DFT results

Calculations on trigonal CsCdBiBr6 (P312) with WC (remark: doubtful: it relaxed to a cell whose proportions differ from the given one's by over 8%) yield a unit cell volume (9 atoms) of 335.4 Å³.
Calculations on tetragonal MgAt2 (I-42d) with HSE06 yield a unit cell volume (Z = 4) of 578.6 Å³ and a volume per atom of 48.22 Å³.
With r²SCAN+SOC, we obtain for TaNbC2 (P-6m2) a unit cell volume of 46.17 Å³ and a number of formula units Z of 1.
With r2SCAN, we obtain for rhombohedral K2Ni(SeO3)2 (R-3m) a unit cell volume (hexagonal axes) of 480.8 Å³ and a number of atoms in the cell of 33.
With MACE-MPA-0 (machine-learned potential), we obtain for cubic Pb2AlNbO6 (Fm-3m) a unit cell volume (Z = 4) of 502.7 Å³.
Calculations on ScNiAl (P-62m) with MACE-MPA-0 (machine-learned potential) yield a unit cell volume of 144.2 Å³ and a number of formula units Z of 3.
Calculations on monoclinic ordered Cd0.375Zn0.625Br2 (C2) with r2SCAN yield a unit cell volume of 3138 Å³, a number of atoms in the cell of 96 and a volume per atom of 32.69 Å³.
With MACE-MPA-0 (machine-learned potential), we obtain for cubic PbHfO3 (Pm-3m) a unit cell volume of 71.89 Å³, a number of formula units Z of 1 and a volume per atom of 14.38 Å³.
With r2SCAN, we obtain for rhombohedral PdAgSn6 (R-3) a unit cell volume (hexagonal axes, Z = 3) of 599.9 Å³.
Calculations on cubic Pb6HfO8 (Fm-3m) with HSE06 yield a unit cell volume (60 atoms) of 1081 Å³.
Calculations on hexagonal SrCu3Si2 (P6/mmm) with vdW-DF2 yield a unit cell volume (Z = 1) of 109.1 Å³.
Calculations on monoclinic Sb4Se4TeS (P2/m) with r²SCAN+D3(BJ) yield a unit cell volume of 275.1 Å³ and a number of atoms in the cell of 10.
With MACE-MPA-0 (machine-learned potential), we obtain for monoclinic Au3InGaSb (P21/m) a unit cell volume (12 atoms) of 256.1 Å³.
With PET-MAD-S 1.6 (machine-learned potential), we obtain for rhombohedral WVC2 (R-3m) a unit cell volume (hexagonal axes) of 116.5 Å³, a number of atoms in the cell of 12 and a volume per atom of 9.711 Å³.
Calculations on monoclinic Bi4P3Se (Pm) with LDA yield a unit cell volume (Z = 1) of 201.5 Å³.
Calculations on tetragonal ordered InP0.5Sb0.5 (P-4m2) with PBEsol+D3(BJ) yield a unit cell volume of 114.8 Å³ and a number of atoms in the cell of 4.
With r²SCAN+rVV10, we obtain for Th2H2SeS2 (R-3m) a unit cell volume (hexagonal axes) of 430.3 Å³ and a number of formula units Z of 3.
With PBEsol, we obtain for tetragonal YScCd (I4mm) a unit cell volume (Z = 2) of 147.6 Å³.
With r2SCAN, we obtain for hexagonal La12Ni23Rh36Be (P-6m2) a unit cell volume (Z = 1) of 1149 Å³.
With BEEF-vdW, we obtain for YCo2Ge2 (I4/mmm) a unit cell volume of 159.5 Å³ and a number of atoms in the cell of 10.
Calculations on monoclinic Mo2Tc2C3 (C2/m) with r2SCAN yield a unit cell volume of 162.7 Å³, a number of formula units Z of 2 and a volume per atom of 11.62 Å³.
Calculations on orthorhombic ThCoAl2 (Cmcm) with r2SCAN yield a unit cell volume (Z = 4) of 295.7 Å³ and a volume per atom of 18.48 Å³.
Calculations on cubic TiSi3Ge4 (P-43m) with revTPSS yield a unit cell volume (8 atoms) of 180.6 Å³.
Calculations on SrAg2InGa (Imm2) with r2SCAN yield a unit cell volume of 236.2 Å³, a number of atoms in the cell of 10 and a volume per atom of 23.62 Å³.